First-principles data

When Cl<sub>4</sub>CsMo (Amm2) is calculated with r2SCAN+U, the conventional cell volume (Z = 2) is 392.4 Å³.
We ran r2SCAN meta-GGA on CrGaV<sub>6</sub> (Pm-3) and found that its unit cell volume (Z = 1) is 104.5 Å³ and its volume per atom is 13.06 Å³.
When Ge<sub>5</sub>SiVW<sub>2</sub> (Cm) is calculated with DFT (PBE), the unit-cell volume is 271.2 Å³ and the number of atoms in the cell is 18.
When CuIr3Ni2 (P3m1) is calculated with RPBE, the conventional cell volume (6 atoms) is 80.85 Å³ and the volume per atom is 13.47 Å³.
We ran r2SCAN meta-GGA on IrOs<sub>2</sub>ScTiZr (P4mm) and found that its unit-cell volume (6 atoms) is 97.68 Å³.
We ran DFT (PBEsol) on Hg<sub>2</sub>Se<sub>3</sub>TeZn<sub>2</sub> (Cm) and found that its volume of the conventional unit cell is 429.7 Å³ and its number of formula units Z is 2.
We ran DFT-LDA on InO<sub>6</sub>Sn<sub>2</sub>Ta (P4/mmm) and found that its unit-cell volume is 132.6 Å³ and its number of formula units Z is 1.
We ran r2SCAN meta-GGA on BeP<sub>4</sub>Si<sub>2</sub>Zn (C2) and found that its conventional cell volume (Z = 2) is 284.0 Å³.
When Al<sub>3</sub>Co<sub>4</sub>Ga (Pmmm) is calculated with DFT (PBEsol), the unit cell volume is 90.33 Å³ and the number of formula units Z is 1.
We ran PET-OMAD-S (machine-learned potential) on MnP-type PdGe (Pnma) and found that its volume of the conventional unit cell is 126.5 Å³ and its number of formula units Z is 4.
We ran rev-vdW-DF2 on AgF<sub>2</sub> (Immm) and found that its unit cell volume (Z = 2) is 86.13 Å³ and its volume per atom is 14.36 Å³.
We ran r2SCAN+rVV10 on IrPtSnSiSb (P21) and found that its unit cell volume is 387.4 Å³, its number of formula units Z is 4 and its volume per atom is 19.37 Å³.
We ran PET-MAD-S 1.6+D3(BJ) (machine-learned potential) on GaRhF6 (R-3) and found that its conventional cell volume (hexagonal axes) is 273.3 Å³ and its number of formula units Z is 3.
When Co<sub>5</sub>Gd (P6/mmm) is calculated with DFT (PBE), the unit cell volume (6 atoms) is 83.22 Å³.
We ran DFT (PBEsol) on O<sub>4</sub>Ti<sub>3</sub> (I4/mmm) and found that its unit cell volume (Z = 2) is 136.1 Å³.
When Sc2FeZn (P4/mmm) is calculated with r2SCAN meta-GGA, the volume of the conventional unit cell (Z = 1) is 70.80 Å³.
We ran r2SCAN+rVV10 on C<sub>9</sub>H<sub>7</sub>ClO<sub>2</sub> (P2<sub>1</sub>/c) and found that its conventional cell volume (Z = 4) is 718.2 Å³.
We ran DFT (PBEsol) on Fe<sub>2</sub>MnNi<sub>2</sub>Pd (Pmmm) (remark: not the ground state) and found that its unit-cell volume is 69.93 Å³ and its number of formula units Z is 1.
When CuNi<sub>2</sub>Sn (P3m1) is calculated with PET-OMat-S (machine-learned potential), the unit cell volume is 160.4 Å³ and the number of atoms in the cell is 12.
When C<sub>3</sub>Hf<sub>2</sub>LiS<sub>6</sub>Ti<sub>4</sub> (C2/m) is calculated with r2SCAN meta-GGA, the cell volume V (32 atoms) is 509.4 Å³.
When CdZn<sub>2</sub> (Fm-3m) is calculated with r2SCAN meta-GGA, the unit cell volume is 238.2 Å³ and the number of atoms in the cell is 12.
When Cr<sub>12</sub>Cs<sub>5</sub>Ni<sub>8</sub>O<sub>48</sub>Tl<sub>3</sub> (R3) is calculated with r2SCAN+U, the cell volume (hexagonal axes, Z = 3) is 3345 Å³.
When rock-salt TiC (Fm-3m) is calculated with DFT-LDA, the unit cell volume is 77.55 Å³, the number of atoms in the cell is 8 and the volume per atom is 9.694 Å³.
When SnSSe (Pbcm) is calculated with r2SCAN+D3(BJ), the volume of the conventional unit cell is 372.0 Å³ and the number of atoms in the cell is 12.